Compound  Symmetry  Method  Result
BeZn$_{3}$Se$_{4}$  P$\bar{4}$3m, cubic  DFT (r2SCAN)  volume of the unit cell 170.0 Å³; number of atoms in the cell 8
BaPtTe$_{6}$  P$\bar{1}$, triclinic  MS0  unit-cell volume (8 atoms) 336.9 Å³; volume per atom 42.11 Å³
Zr$_{3}$InC  C2/m, monoclinic  DFT-LDA  unit cell volume (20 atoms) 364.5 Å³
Al$_{3}$N$_{2}$P  I$\bar{4}$m2, tetragonal  hybrid DFT (HSE06)  conventional cell volume (12 atoms) 157.5 Å³; volume per atom 13.12 Å³